When defect chalcopyrite HgGa2Se4 in I-4 is calculated with r2SCAN+rVV10 and r2SCAN, the highest thickness-shear piezoelectric coupling K² is 2.4 %, the maximum effective transverse piezoelectric stress constant of a clamped thin film is 0.30 C/m² and the max. energy harvesting FoM is 0.79 GPa.
When RhAsTe in P2<sub>1</sub>3 is calculated with r²SCAN, the highest thickness-shear piezoelectric coupling K² is 0.2 %, the maximum effective transverse piezoelectric stress constant of a clamped thin film is 0.21 C/m² and the max. energy harvesting FoM is 0.18 GPa.